[r2SCAN] hexagonal Hf₂Zr₂Mo₃Mn₅ [P6̄m2, #187]: shear modulus μ = 69 GPa, Young's modulus = 173 GPa
[MACE-MPA-0 (machine-learned potential)] tetragonal Ru₃Ni₂Al₅ [P4/mmm, #123]: average volume per atom = 13 Å3/atom
[PBEsol+U] trigonal Tb₂O₃(0001) surface [P3̄m1, #164], 5.8 Å film (remark: doubtful: the run may have ended in a false, metastable or unconverged electronic or spin state): WF = 4.0 eV; vs experimental value: Tb2O3 (Ia-3): work function 2.1 eV (apparent, from Richardson plot, thermionic emission)
[r2SCAN+rVV10] Pnma Ni2Si(101) on Pnma BaI2(001) (remark: this method failed a lab check: work of separation): ideal work of separation = 0.832 J/m2
[r2SCAN] orthorhombic TiCoZn [Cmcm, #63]: net magnetic moment μ = 0.0 Bohr magnetons per atom
[r2SCAN] monoclinic Hf₃CoIn [P2₁/m, #11]: Fermi-level density of states g(E_F) in the presence of SOC = 0.69 per eV per atom
[r2SCAN+U+rVV10 shifted to the HSE06 gap] monoclinic Cs₃CoCl₇ [P2₁/c, #14]: theoretical E_onset − E_g = 0.09 eV, energy at which direct absorption first reaches 10 per micrometre = 1.39 eV, direct contribution to the absorption coefficient at 589 nm = 17 per μm, ideal PCE at 0.5 μm absorber thickness (direct transitions only) = 30.0 %
[r2SCAN+rVV10] triclinic C₁₄H₁₆S₄ [P1̄, #2]: E_hull = 156 meV/atom, E_coh = 4.63 eV atom⁻¹, mass per unit volume = 1.56 g/cm³
[r2SCAN+SOC] trigonal MgGeSe₂ [P3̄m1, #164], conduction-band electrons: Seebeck coefficient at 300 K and a carrier concentration of 1e+18 cm⁻³ = -300 uV/K, Seebeck coefficient at 300 K and a carrier concentration of 1e+19 cm⁻³ = -143 uV/K, Seebeck coefficient at 300 K and a carrier concentration of 1e+20 cm⁻³ = -112 uV/K, Seebeck coefficient at 300 K and a carrier concentration of 1e+21 cm⁻³ = -48 uV/K
[r2SCAN+rVV10] rhombohedral K₂Pd₃PtSe₆ [R3̄m, #166]: average Bader volume per K atom = 21.8 Å³, average Bader volume per Pd atom = 20.1 Å³, average Bader volume per Pt atom = 17.5 Å³, average Bader volume per Se atom = 29.2 Å³
[HSE06] zinc-blende AlAs [F-43m], C on As's site next to O on As's site: metastable (−/0) charge transition level above the VBM = 1.92 eV, metastable (−/0) charge transition level below the CBM = 0.17 eV, metastable (2−/−) charge transition level above the VBM = 1.74 eV, metastable (2−/−) charge transition level below the CBM = 0.35 eV
[HSE06] ErSCl [Pmmn], electrons: Seebeck coefficient at 600 K and a carrier concentration of 1e+18 cm⁻³ = -699 uV/K, Seebeck coefficient at 600 K and a carrier concentration of 1e+19 cm⁻³ = -501 uV/K, Seebeck coefficient at 600 K and a carrier concentration of 1e+20 cm⁻³ = -309 uV/K, Seebeck coefficient at 600 K and a carrier concentration of 1e+21 cm⁻³ = -138 uV/K